DFT results

## MgHg2STeSe (P1)
DFT-r2SCAN results
unit cell volume (6 atoms): 174.5 Å³
volume per atom: 29.08 Å³

## ilmenite (TiFeO3)
MACE-MPA-0 (machine-learned potential) results
unit cell volume (hexagonal axes): 331.7 Å³
number of atoms in the cell: 30